- La5NSe4 [I4/mmm]: r2SCAN+rVV10 450 nm reflectance 15 %, 550 nm reflectance 10 %, 633 nm reflectance 26 %, 650 nm reflectance 34 %
- Al2AuRu [P4/mmm]: r2SCAN 450 nm reflectance 35 %, 550 nm reflectance 47 %, 633 nm reflectance 56 %, 650 nm reflectance 56 %